First-principles data

According to r²SCAN, Al8B25Co51Cr16 metallic glass (remark: a learned potential made the glass) has a vibrational entropy (300 K) of 2.74 k_B per atom and a vibrational zero-point energy of 54.2 meV per atom.
According to r2SCAN+rVV10, amorphous Si53Mg30Al17 oxide (remark: a learned potential made the glass) has a vibrational entropy (300 K) of 1.77 k_B per atom and a vibrational zero-point energy of 94.6 meV per atom.
At the r2SCAN+rVV10 level, a-Si0.62Al0.2B0.12P0.06O1.87 (remark: a learned potential made the glass) shows a vibrational entropy (300 K) of 1.70 k_B per atom and a vibrational zero-point energy of 105 meV per atom.
At the r2SCAN+rVV10 level, amorphous Si47Te53 (remark: a learned potential made the glass) shows a vibrational entropy (300 K) of 4.39 k_B per atom and a vibrational zero-point energy of 36.7 meV per atom.
According to r2SCAN+rVV10, a-Ge17In20Te63 (remark: a learned potential made the glass) has a vibrational entropy (300 K) of 5.76 k_B per atom and a vibrational zero-point energy of 19.1 meV per atom.
At the r2SCAN+rVV10 level, a-Si0.73Al0.27OxNy (N/(N+O) = 0.63) (remark: a learned potential made the glass) shows a vibrational entropy (300 K) of 1.34 k_B per atom and a vibrational zero-point energy of 106 meV per atom.
According to r2SCAN+rVV10, a-Ti0.61Hf0.39O2 (remark: a learned potential made the glass) has a vibrational entropy (300 K) of 2.19 k_B per atom and a vibrational zero-point energy of 72.4 meV per atom.
According to r2SCAN+rVV10, a-As5Se72Sn14Te9 (remark: a learned potential made the glass) has a vibrational entropy (300 K) of 5.38 k_B per atom and a vibrational zero-point energy of 23.5 meV per atom.